gillespite II (BaFeSi4O10), (0 0 1) surface, top layer Ba, then 2 O by r2SCAN+U => vertical relaxation of surface barium (negative towards the centre of the slab) -0.71 Å
SbF5 (C2/c), (110) surface, ending in F over F, F, F and F by r2SCAN+rVV10 => vertical relaxation of surface fluorine (negative towards the centre of the slab) 0.02 Å
La2AgP2O (C2/m, monoclinic), (2 0 -1) surface, top layer La, then P by r2SCAN => vertical relaxation of surface lanthanum (negative towards the centre of the slab) -0.09 Å
B19 MoRh, (1 0 0) surface, top layer MoRh, then MoRh by r2SCAN => vertical relaxation of surface molybdenum (negative towards the centre of the slab) -0.14 Å, vertical relaxation of surface rhodium (negative towards the centre of the slab) -0.01 Å
dysprosium oxysulfate (C2/c, monoclinic), (0 0 1) surface, top layer Dy, then O by r2SCAN => vertical relaxation of surface dysprosium (negative towards the centre of the slab) -0.30 Å
Lu2Si2O7 (P43212), (101) surface, ending in O over O by r2SCAN => vertical relaxation of surface oxygen (negative towards the centre of the slab) -0.08 Å
GdRhIn2 (Cmcm), (100) surface, ending in GdRhIn2 over GdRhIn2 by r2SCAN => vertical relaxation of surface gadolinium (negative towards the centre of the slab) -0.17 Å, vertical relaxation of surface rhodium (negative towards the centre of the slab) -0.14 Å, vertical relaxation of surface indium (negative towards the centre of the slab) 0.10 Å
Cu2CdGeTe2Se2 (C2, monoclinic), (0 0 1) surface, top layer a half layer of Cd, then Te by r2SCAN+rVV10 => vertical relaxation of surface cadmium (negative towards the centre of the slab) -1.45 Å
HoMn2Ge2 (I4/mmm, tetragonal), (1 0 3) surface, top layer Mn, then Ge by r2SCAN => vertical relaxation of surface manganese (negative towards the centre of the slab) -0.14 Å
Sr(SCN)2 (C2/c), (001) surface, ending in N over C by r2SCAN => vertical relaxation of surface nitrogen (negative towards the centre of the slab) -0.20 Å
chromium tetraboride (Immm, orthorhombic), (1 1 0) surface, top layer 2 B, then Cr by r2SCAN => vertical relaxation of surface boron (negative towards the centre of the slab) -0.11 Å
BaCa2Sb2 (P-3m1, trigonal), (10-11) surface, top layer Ca, then Sb by r2SCAN+rVV10 => vertical relaxation of surface calcium (negative towards the centre of the slab) -0.16 Å
tellurium dioxide (C2, monoclinic), (0 0 1) surface, top layer a half layer of O, then O and Te by r2SCAN => vertical relaxation of surface oxygen (negative towards the centre of the slab) -1.04 Å
ScVO2(SeO3)2 (P2_1/c, monoclinic), (0 0 1) surface, top layer O2Se, then O by r2SCAN => vertical relaxation of surface selenium (negative towards the centre of the slab) 0.03 Å
6H-BaRuO3 (P63/mmc), (10-10) surface, ending in half a plane of Ba2Ru2 over O by r2SCAN => vertical relaxation of surface barium (negative towards the centre of the slab) -0.11 Å, vertical relaxation of surface ruthenium (negative towards the centre of the slab) -0.50 Å
ilmenite-type magnesium metagermanate, (01-12) surface, top layer O, then O and Mg by r2SCAN => vertical relaxation of surface oxygen (negative towards the centre of the slab) -0.01 Å